Calculated properties

Tl2CaO4 [#227] / DFT (r2SCAN) / volume of the conventional unit cell (Z = 8) 877.0 Å³
α-CsSb [P212121] / DFT (r2SCAN) / volume of the conventional unit cell (Z = 8) 773.1 Å³ / volume per atom 48.32 Å³
Na2PdH3 [#71] / DFT (r2SCAN) / volume of the conventional unit cell 147.7 Å³ / number of atoms in the cell 12
PtAg3 [Pm-3m] / DFT (PBEsol) / volume of the conventional unit cell (Z = 1) 64.34 Å³
Mg2AgInTe4 [I-42m] / PET-MAD-S 1.6+D3(BJ) (machine-learned potential) / volume of the conventional unit cell 529.9 Å³ / number of formula units Z 2
La2CoCrO6 [#148] / hybrid DFT (HSE06) / volume of the conventional unit cell (hexagonal axes) 337.8 Å³ / number of atoms in the cell 30
SrZrO3 [#166] / DFT (r2SCAN) / volume of the conventional unit cell (hexagonal axes, 90 atoms) 1788 Å³ / volume per atom 19.87 Å³
Ba6AuInN2 [#8] / DFT (PBEsol) / volume of the conventional unit cell (20 atoms) 657.2 Å³